First-principles data

1. TaNbO5 (space group Pmn2_1): PBE unit cell volume 199.1 Å³, number of atoms in the cell 14, volume per atom 14.22 Å³
2. ZnBr2 (space group I4_1/acd): HSE06 (remark: it relaxed far from the starting structure) cell volume V (96 atoms) 3366 Å³
3. WMo (space group P2_1/m): HSE06 unit cell volume 62.47 Å³, number of formula units Z 2
4. AgSn (space group P-6m2): r²SCAN unit-cell volume (2 atoms) 44.39 Å³